First-principles data

Compound, Space group, Theory, Result
TiYAsO, "P4/nmm, no. 129", r2SCAN, L* 59; CIELAB red-green coordinate a* -1; yellowness (b*) -8; C* 8
TiAl3(112)/Sr3SiO5(110) junction, -, r2SCAN+rVV10, shortest nearest-neighbor distance across the interface 1.83 Å; interface dipole potential 2.44 eV
YTeSe, "C2/m, no. 12", "r2SCAN, intrinsic part, bands filled at 300 K", r2SCAN spin Hall conductivity with spin polarization parallel to the spin current 3 ħ/e S/cm; spin Hall conductivity (r2SCAN) 2 ħ/e S/cm
Dy on a 3C-SiC(110) substrate, -, r2SCAN, interface energy per unit area 0.69 J m⁻²